Computed values

[r2SCAN] CdAsO2F (P21/m): effective mass of electrons normal to the (100) plane = 0.69 mₑ, electron mass parallel to the b-axis = 1.0 mₑ, electron effective mass along c = 1.5 mₑ
[r²SCAN+rVV10] Na₂TlSn₂Cl₇ (No. 44): a-axis electron effective mass = 0.18 mₑ, electron effective mass along c = 1.2 mₑ, electron mass parallel to the b-axis = 13 mₑ
[r2SCAN] CaAgW₂O₈ (No. 2): electron m* at 12° relative to the c axis = 1.3 mₑ, effective mass of electrons at an angle of 9° to [1−10] = 10 mₑ, effective mass of electrons at an angle of 24° to [110] = 16 mₑ
[r²SCAN+U] MnF4 (I41/a): electron effective mass in the ab plane = 9.0 mₑ, electron effective mass along c = 26 mₑ
[r2SCAN] Li₂Sr₃Si₂ (No. 57): a-axis electron effective mass = 0.38 mₑ, electron mass parallel to the b-axis = 0.85 mₑ, electron effective mass along c = 0.91 mₑ
[r²SCAN+rVV10] C₇H₉ClN₄O₂ (No. 2): electron effective mass at 10° from c* = 3.8 mₑ, effective mass of electrons at an angle of 13° to [1−10] = 20 mₑ, electron effective mass at 23° from the normal to the bc plane = 25 mₑ
[r²SCAN+U] Ti₃O₅ (No. 13): electron effective mass at 35° from c* = 3.7 mₑ, electron effective mass m_e* at 35° from a = 4.5 mₑ, electron mass parallel to the b-axis = 12 mₑ
[r²SCAN+rVV10] Rb₃PmSb₂Te₆ (No. 12): a-axis electron effective mass = 0.35 mₑ, electron mass parallel to the b-axis = 0.38 mₑ, effective electron mass along c* = 3.8 mₑ
[r²SCAN+rVV10] Ag₃InGa₈Se₁₄ (No. 8): electron effective mass at 13° from c* = 0.47 mₑ, electron mass parallel to the b-axis = 0.56 mₑ, electron effective mass m_e* at 13° from a = 0.80 mₑ
[r²SCAN+rVV10] La6FeCl11 (C2/m): electron m* at 8° relative to the c axis = 44 mₑ
[r2SCAN] Na₃VO₄·3H₂O (No. 146): electron effective mass in the ab plane = 9.6 mₑ, electron effective mass along c = 7.1 mₑ
[r2SCAN] SrCuAtO6 (P312): electron effective mass in the ab plane = 7.3 mₑ, electron effective mass along c = 13 mₑ
[r2SCAN] Bi₆O₈S (No. 148): electron effective mass in the ab plane = 0.54 mₑ, electron effective mass along c = 0.50 mₑ
[r²SCAN+rVV10] Cs₄Pr₃BiS₈ (No. 166): electron effective mass in the ab plane = 0.57 mₑ, electron effective mass along c = 0.65 mₑ
[r²SCAN+rVV10] La₂Te₃ (No. 62): electron effective mass along c = 0.44 mₑ, electron mass parallel to the b-axis = 0.45 mₑ, a-axis electron effective mass = 0.56 mₑ
[r²SCAN+rVV10] C₁₀H₁₂CoN₂O₈S₂ (No. 15): effective mass of electrons at an angle of 2° to [101] = 30 mₑ
[r²SCAN+rVV10] Sc₃SBr₇ (No. 156): electron effective mass in the ab plane = 1.4 mₑ
[r2SCAN] Na₃Ca₂AuO₆ (No. 12): effective mass of electrons at an angle of 6° to [101] = 0.93 mₑ, electron mass parallel to the b-axis = 2.2 mₑ, effective mass of electrons at an angle of 7° to [10−1] = 11 mₑ
[r2SCAN] Ir4Ge5 (P-4c2): electron effective mass in the ab plane = 0.70 mₑ, electron effective mass along c = 0.46 mₑ
[r²SCAN+rVV10] C₇H₉N₂O₄P (No. 2): a-axis electron effective mass = 2.2 mₑ, effective mass of electrons at an angle of 10° to [01−1] = 16 mₑ, effective mass of electrons at an angle of 19° to [011] = 28 mₑ
[r²SCAN+rVV10] C12H22O4Pb (P-1): electron effective mass m_e* at 16° from a = 1.6 mₑ, effective mass of electrons at an angle of 17° to the crystallographic b axis = 3.1 mₑ
[r²SCAN+rVV10] C₇H₈Br₂ (No. 2): effective mass of electrons at an angle of 22° to [1−1−1] = 1.2 mₑ, effective mass of electrons at an angle of 5° to [1−11] = 16 mₑ, effective mass of electrons at an angle of 23° to [110] = 20 mₑ
[r²SCAN+rVV10] C13H10BrNO2 (P-1): electron effective mass at 19° from c* = 2.8 mₑ, electron effective mass m_e* at 14° from a = 8.8 mₑ, electron effective mass at 16° from the normal to the ac plane = 15 mₑ
[r2SCAN] Sr₃EuIrO₆ (No. 167): electron effective mass along c = 5.2 mₑ
[r2SCAN] Li₂Th(AsO₄)₂ (No. 14): electron m* at 7° relative to the c axis = 0.56 mₑ, electron effective mass at 7° from the normal to the bc plane = 0.62 mₑ, electron mass parallel to the b-axis = 0.64 mₑ
[r2SCAN] CsZnPdF₅ (No. 74): electron effective mass along c = 1.2 mₑ, electron mass parallel to the b-axis = 1.8 mₑ, a-axis electron effective mass = 17 mₑ
[r2SCAN] La2Si3O9 (P63/m): electron effective mass in the ab plane = 6.8 mₑ, electron effective mass along c = 2.2 mₑ
[r²SCAN+rVV10] Ca2MgBr6 (C2/m): electron mass parallel to the b-axis = 0.35 mₑ, effective mass of electrons at an angle of 21° to [101] = 0.41 mₑ, effective mass of electrons at an angle of 2° to [10−1] = 0.55 mₑ
[r²SCAN+rVV10] K5Te3 (I4/m): electron effective mass along c = 0.079 mₑ
[r2SCAN] K2PuAs2O6 (C2/m): electron effective mass at 6° from the normal to the bc plane = 3.1 mₑ, electron mass parallel to the b-axis = 8.1 mₑ, electron m* at 6° relative to the c axis = 40 mₑ
[r²SCAN+rVV10] Ba₂N₂S (No. 15): electron mass parallel to the b-axis = 0.75 mₑ, effective mass of electrons at an angle of 14° to [101] = 0.90 mₑ, effective mass of electrons at an angle of 23° to [10−1] = 1.2 mₑ
[r2SCAN] Pm(SeO₃)Cl (No. 62): electron mass parallel to the b-axis = 1.6 mₑ, electron effective mass along c = 6.3 mₑ, a-axis electron effective mass = 12 mₑ